1. Ga2SiSe in I-42d, Sn-for-Ga substitution, under the most favorable growth conditions for the defect: r²SCAN with HSE06 band edges formation energy (E_F = E_g/2) 1.00 eV
2. Y3LuO6 in C2, vacancy on the O sublattice, 4c site (0.14, 0.38, 0.26), most favorable growth conditions for this defect: r²SCAN with HSE06 band edges formation energy (E_F = E_g/2) -0.99 eV
3. Ag5PO4Se in P4/nmm, vacancy on the Ag sublattice, 2c site (0.25, 0.25, 0.03), most favorable growth conditions for this defect: r²SCAN with HSE06 band edges formation energy (E_F = E_g/2) 0.59 eV
4. Os2Mg4LiH13 in P63/mmc, interstitial Mg, chemical potential limit: equilibrium with host decomposition phases: r²SCAN with HSE06 band edges (remark: further charges may be stable) formation energy (E_F = E_g/2) -0.79 eV
5. ZrRhNaO4 in Imma, interstitial Zr, under the most favorable growth conditions for the defect: r²SCAN with HSE06 band edges (remark: further charges may be stable) formation energy (E_F = E_g/2) 5.11 eV
6. ordered Mg0.5Cd0.5GeAs2 in I-4, Er-for-Cd substitution, under the most favorable growth conditions for the defect: r²SCAN+rVV10 with HSE06 band edges formation energy (E_F = E_g/2) 1.93 eV
7. SnCdCu2Se3S in Cm, Se-on-S antisite defect, under the most favorable growth conditions for the defect: r²SCAN with HSE06 band edges formation energy (E_F = E_g/2) -0.06 eV
8. β-germanium disulfide, Co-for-Ge substitution, at (0.33, 0.15, 0.72), Wyckoff 4e, for the growth condition that minimizes the defect's E_f: r²SCAN+rVV10 with HSE06 band edges formation energy (E_F = E_g/2) 1.82 eV
9. BiMg2O6P in Pnma, Li-for-Mg substitution, 4c site (0.41, 0.25, 0.8), most favorable growth conditions for this defect: r²SCAN with HSE06 band edges (remark: further charges may be stable) formation energy (E_F = E_g/2) 0.36 eV
10. PbAs2O6 in P-31m, interstitial As, under the most favorable growth conditions for the defect: r²SCAN with HSE06 band edges formation energy (E_F = E_g/2) 4.51 eV
11. BeGeP2 in I-42d, Ge on Be's site, in the growth that favours it most: r²SCAN with HSE06 band edges (remark: further charges may be stable) formation energy (E_F = E_g/2) 0.76 eV
12. SrCrO4 in I41/a, O vacancy, in the growth that favours it most: r²SCAN with HSE06 band edges (remark: further charges may be stable) formation energy (E_F = E_g/2) 0.09 eV
13. ordered Ga0.875Al0.125P in F-43m, Si-for-Ga substitution, 4a position (0, 0, 0), optimal growth conditions for forming this defect: r²SCAN with HSE06 band edges formation energy (E_F = E_g/2) 0.18 eV
14. MgCaBaSbP in Cmc21, Li-for-Ca substitution, under the most favorable growth conditions for the defect: r²SCAN+rVV10 with HSE06 band edges (remark: further charges may be stable) formation energy (E_F = E_g/2) 1.32 eV
15. Bi4Au3La3 in I-43d, vacancy on the Bi sublattice, under the most favorable growth conditions for the defect: r²SCAN+rVV10 with HSE06 band edges formation energy (E_F = E_g/2) 1.88 eV
16. RuBiSe in P21/c, F-for-Se substitution, under the most favorable growth conditions for the defect: r²SCAN with HSE06 band edges formation energy (E_F = E_g/2) 2.62 eV
17. Li3NbO4 in I-43m, interstitial O, in the growth that favours it most: r²SCAN with HSE06 band edges formation energy (E_F = E_g/2) 2.53 eV
18. platinum disulfide in R-3m, P-for-S substitution, under the most favorable growth conditions for the defect: r²SCAN+rVV10 with HSE06 band edges formation energy (E_F = E_g/2) 1.63 eV
19. ordered MgSe0.5S0.5 in P3m1, vacancy on the Se sublattice, under the most favorable growth conditions for the defect: r²SCAN with HSE06 band edges formation energy (E_F = E_g/2) 1.21 eV
20. wolframite-type MgWO4 in P2/c, F on O's site, site 4g at 0.28 0.39 0.06, in the growth that favours it most: r²SCAN with HSE06 band edges (remark: further charges may be stable) formation energy (E_F = E_g/2) -0.46 eV
21. GaAl3P4 in P-43m, Ga on Al's site, in the growth that favours it most: r²SCAN with HSE06 band edges formation energy (E_F = E_g/2) 0.01 eV
22. Sr6CaZrB6O18 in R-3, Al-for-Zr substitution, under the most favorable growth conditions for the defect: r²SCAN with HSE06 band edges (remark: further charges may be stable) formation energy (E_F = E_g/2) -1.00 eV
23. ordered Ba0.5Sr0.5ZnOSe in P3m1, K-for-Ba substitution, under the most favorable growth conditions for the defect: r²SCAN with HSE06 band edges (remark: further charges may be stable) formation energy (E_F = E_g/2) 0.46 eV
24. Ba3IrC3N3 in P63/m, H interstitial defect, under the most favorable growth conditions for the defect: r²SCAN with HSE06 band edges formation energy (E_F = E_g/2) 0.64 eV